orthorhombic rhodium beryllium boride (RhBe₂B) (Pnma, no. 62) by DFT (r2SCAN) => bulk modulus 212 GPa
orthorhombic PS₂Sc₃ (Immm, no. 71) by PET-OMat-S (machine-learned potential) => bulk modulus 95 GPa
monoclinic CaPd₂In₂ intermetallic (P2₁/m, no. 11) by DFT (r2SCAN) => bulk modulus 77 GPa
tetragonal Ag₂GeTe₄Zn (I-4, no. 82) by DFT (r2SCAN) => bulk modulus 46 GPa
trigonal zinc platinum oxide (ZnPt₂O₆) (P-31m, no. 162) by DFT (r2SCAN) => bulk modulus 156 GPa
hexagonal calcium iridium aluminum silicide (Ca₃IrAl₃Si₂) (P-62m, no. 189) by DFT (r2SCAN) => bulk modulus 80 GPa
triclinic CaO₈Sb₄ (P-1, no. 2) by DFT (r2SCAN) => bulk modulus 66 GPa
hexagonal LaYAl intermetallic (P-6m2, no. 187) by DFT (r2SCAN) => bulk modulus 47 GPa